Calculated properties

Task: estimate the r²SCAN result for Al4Y [Imma].
Answer: ω_p 4.06 eV, rms band velocity at the Fermi level 6.71 ×10⁵ m/s, interconnect figure of merit ρλ 21.8 ×10⁻¹⁶ Ω m², lowest Drude plasma frequency 3.24 eV, maximum Drude plasma frequency 5.18 eV and resistivity × MFP along the best axis 14.6 ×10⁻¹⁶ Ω m²

Task: estimate the r²SCAN result for PdNi3TiZr2As4 [Pm].
Answer: ω_p 1.12 eV, rms band velocity at the Fermi level 2.03 ×10⁵ m/s, interconnect figure of merit ρλ 87.0 ×10⁻¹⁶ Ω m², lowest Drude plasma frequency 0.89 eV, maximum Drude plasma frequency 1.27 eV and resistivity × MFP along the best axis 71.8 ×10⁻¹⁶ Ω m²

Q: What does r²SCAN give for Ag2RhSr2 [C2/m]?
A: The ω_p is 3.01 eV, the rms band velocity at the Fermi level is 4.76 ×10⁵ m/s, the interconnect figure of merit ρλ is 27.7 ×10⁻¹⁶ Ω m², the lowest Drude plasma frequency is 2.37 eV, the maximum Drude plasma frequency is 3.76 eV and the resistivity × MFP along the best axis is 18.3 ×10⁻¹⁶ Ω m².

Q: What does r²SCAN give for Cu5Sr2Ge3 [Ibam]?
A: The ω_p is 3.27 eV, the rms band velocity at the Fermi level is 4.46 ×10⁵ m/s, the interconnect figure of merit ρλ is 22.2 ×10⁻¹⁶ Ω m², the lowest Drude plasma frequency is 3.08 eV, the maximum Drude plasma frequency is 3.59 eV and the resistivity × MFP along the best axis is 17.9 ×10⁻¹⁶ Ω m².

Q: What does r²SCAN give for Sc6Si2SbSe3 [C2/m]?
A: The ω_p is 3.06 eV, the rms band velocity at the Fermi level is 5.94 ×10⁵ m/s, the interconnect figure of merit ρλ is 32.1 ×10⁻¹⁶ Ω m², the lowest Drude plasma frequency is 2.71 eV, the maximum Drude plasma frequency is 3.37 eV and the resistivity × MFP along the best axis is 27.3 ×10⁻¹⁶ Ω m².

Task: estimate the r²SCAN result for Li2Ce2Ge3 [Cmcm].
Answer: ω_p 1.29 eV, rms band velocity at the Fermi level 2.26 ×10⁵ m/s, interconnect figure of merit ρλ 73.4 ×10⁻¹⁶ Ω m², lowest Drude plasma frequency 0.85 eV, maximum Drude plasma frequency 1.47 eV and resistivity × MFP along the best axis 56.3 ×10⁻¹⁶ Ω m²

Q: What does r²SCAN give for ZnNb14Ta [P4/mmm]?
A: The ω_p is 5.63 eV, the rms band velocity at the Fermi level is 4.56 ×10⁵ m/s, the interconnect figure of merit ρλ is 7.67 ×10⁻¹⁶ Ω m², the lowest Drude plasma frequency is 5.62 eV, the maximum Drude plasma frequency is 5.67 eV and the resistivity × MFP along the best axis is 7.57 ×10⁻¹⁶ Ω m².

Q: What does r²SCAN give for Pt3SrBa5 [P2/m]?
A: The ω_p is 1.83 eV, the rms band velocity at the Fermi level is 4.12 ×10⁵ m/s, the interconnect figure of merit ρλ is 62.1 ×10⁻¹⁶ Ω m², the lowest Drude plasma frequency is 1.70 eV, the maximum Drude plasma frequency is 1.97 eV and the resistivity × MFP along the best axis is 53.1 ×10⁻¹⁶ Ω m².

Q: What does r²SCAN give for Pt3Cu2Zn [P-3m1]?
A: The ω_p is 5.36 eV, the rms band velocity at the Fermi level is 7.23 ×10⁵ m/s, the interconnect figure of merit ρλ is 13.8 ×10⁻¹⁶ Ω m², the lowest Drude plasma frequency is 5.35 eV, the maximum Drude plasma frequency is 5.40 eV and the resistivity × MFP along the best axis is 13.8 ×10⁻¹⁶ Ω m².

Task: estimate the r²SCAN result for SrMn3Al9 [C2/m].
Answer: ω_p 2.53 eV, rms band velocity at the Fermi level 3.26 ×10⁵ m/s, interconnect figure of merit ρλ 27.1 ×10⁻¹⁶ Ω m², lowest Drude plasma frequency 2.49 eV, maximum Drude plasma frequency 2.59 eV and resistivity × MFP along the best axis 25.6 ×10⁻¹⁶ Ω m²

Task: estimate the r²SCAN result for ScZr2Mn9 [C2].
Answer: ω_p 0.87 eV, rms band velocity at the Fermi level 0.86 ×10⁵ m/s, interconnect figure of merit ρλ 62.8 ×10⁻¹⁶ Ω m², lowest Drude plasma frequency 0.83 eV, maximum Drude plasma frequency 0.92 eV and resistivity × MFP along the best axis 57.9 ×10⁻¹⁶ Ω m²

Task: estimate the r²SCAN result for Tl5Ba6 [Immm].
Answer: ω_p 1.57 eV, rms band velocity at the Fermi level 3.14 ×10⁵ m/s, interconnect figure of merit ρλ 71.0 ×10⁻¹⁶ Ω m², lowest Drude plasma frequency 1.19 eV, maximum Drude plasma frequency 1.79 eV and resistivity × MFP along the best axis 54.7 ×10⁻¹⁶ Ω m²

Q: What does r²SCAN give for BiNi4La2Sb3 [P-4m2]?
A: The ω_p is 3.46 eV, the rms band velocity at the Fermi level is 4.78 ×10⁵ m/s, the interconnect figure of merit ρλ is 20.9 ×10⁻¹⁶ Ω m², the lowest Drude plasma frequency is 2.87 eV, the maximum Drude plasma frequency is 3.72 eV and the resistivity × MFP along the best axis is 17.7 ×10⁻¹⁶ Ω m².

Task: estimate the r²SCAN result for Sr2Al7Sn [P-4m2].
Answer: ω_p 4.66 eV, rms band velocity at the Fermi level 9.08 ×10⁵ m/s, interconnect figure of merit ρλ 22.8 ×10⁻¹⁶ Ω m², lowest Drude plasma frequency 1.90 eV, maximum Drude plasma frequency 5.55 eV and resistivity × MFP along the best axis 16.6 ×10⁻¹⁶ Ω m²

Q: What does r²SCAN give for Mg2Fe3Ge [P63/mmc]?
A: The ω_p is 1.39 eV, the rms band velocity at the Fermi level is 1.47 ×10⁵ m/s, the interconnect figure of merit ρλ is 40.6 ×10⁻¹⁶ Ω m², the lowest Drude plasma frequency is 1.23 eV, the maximum Drude plasma frequency is 1.46 eV and the resistivity × MFP along the best axis is 36.1 ×10⁻¹⁶ Ω m².

Q: What does r²SCAN give for Ag2CuSr8 [Cm]?
A: The ω_p is 1.91 eV, the rms band velocity at the Fermi level is 2.85 ×10⁵ m/s, the interconnect figure of merit ρλ is 43.0 ×10⁻¹⁶ Ω m², the lowest Drude plasma frequency is 1.59 eV, the maximum Drude plasma frequency is 2.13 eV and the resistivity × MFP along the best axis is 36.0 ×10⁻¹⁶ Ω m².